DFT results

α-cadmium(II) sulfate / r2SCAN / cell volume (Z = 2): 146.9 Å³ / volume per atom: 12.24 Å³
CaCuSb (space group P63/mmc) / PBEsol / unit-cell volume (6 atoms): 135.7 Å³
vacancy-ordered double perovskite potassium bromoplatinate (space group Fm-3m) / MACE-MPA-0 (machine-learned potential) / unit cell volume: 1208 Å³ / number of atoms in the cell: 36
NbRu2Cu (space group P4/mmm) / PBEsol / conventional cell volume (Z = 1): 55.10 Å³
SnSi3Ge6 (space group Cm) / PET-OMat-S (machine-learned potential) / cell volume: 476.5 Å³ / number of atoms in the cell: 20
Al2Ga6Te3Se3S2 (space group Pm) / PBE+D3(BJ) / volume of the conventional unit cell (16 atoms): 413.2 Å³
ThGeSe (space group Imm2) / r2SCAN+rVV10 / cell volume: 288.1 Å³ / number of formula units Z: 4
SnMgO2 (space group P4mm) / vdW-DF-C09 / unit-cell volume (4 atoms): 67.35 Å³
Mg2CdZnO4 (space group P4/mmm) / LDA / unit cell volume: 83.81 Å³ / number of formula units Z: 1
NaRhF6 (space group R-3) / CHGNet 0.3.0 (machine-learned potential) / cell volume (hexagonal axes, 24 atoms): 362.6 Å³ / volume per atom: 15.11 Å³
Pt2Se3S (space group P-3m1) / HSE06+D3 / cell volume V: 223.8 Å³ / number of formula units Z: 2
Th4Pa3Ru3 (space group P63mc) / LDA / volume of the conventional unit cell (Z = 2): 475.4 Å³
CdAt2 (space group I-42d) / HISS / unit cell volume (Z = 4): 558.2 Å³
Ce2BaSnO6 (space group R3) / PBEsol / volume of the conventional unit cell (hexagonal axes, 30 atoms): 503.2 Å³
Fe2PaWO8 (space group I-4m2) / r2SCAN+U / unit cell volume (Z = 2): 292.1 Å³ / volume per atom: 12.17 Å³
Ti12Ga3Al (space group P4/mmm) / r2SCAN / unit cell volume: 260.5 Å³ / number of formula units Z: 1 / volume per atom: 16.28 Å³
LaPdSn4 (space group Cmcm) / r2SCAN / cell volume V: 619.4 Å³ / number of atoms in the cell: 24 / volume per atom: 25.81 Å³
β-quartz germanium oxide / LDA / unit-cell volume (Z = 3): 144.9 Å³
LuZrGe4 (space group Amm2) / r2SCAN / volume of the conventional unit cell (12 atoms): 228.7 Å³
Pb4CdSTe4 (space group R3m) / PBEsol / unit cell volume (hexagonal axes, 30 atoms): 911.5 Å³ / volume per atom: 30.38 Å³
GeSi2O6 (space group C222) / PBEsol / volume of the unit cell: 267.6 Å³ / number of atoms in the cell: 18
GeSiCSn (space group Cc) / LDA / unit cell volume: 277.1 Å³ / number of atoms in the cell: 16
Ag4SnSb (space group P4mm) / HSE06 / volume of the conventional unit cell (Z = 1): 125.5 Å³
Nb5WMo4 (space group P4/mmm) / r2SCAN / cell volume V: 166.8 Å³ / number of formula units Z: 1